HSEsol gives pseudo-hollandite TlCr₅Se₈ a spin moment of Cr of 2.98 μB.

revTPSS gives Cr2 K3 P3 S12 (space group P2₁/c) (remark: it relaxed far from the starting structure) a spin moment of Cr of 2.63 μB.

OFR2 predicts that monoclinic CrS has a spin moment of Cr of 3.06 μB. Experimentally, it has an ordered moment of 3.4 μB (monoclinic, for Cr, neutron diffraction).

r²SCAN0 predicts that MgCr2O4 (space group Fd-3m) has a spin moment of Cr of 2.47 μB. Experiment gives it an ordered moment of 2.63 μB (for Cr, 4.2 K).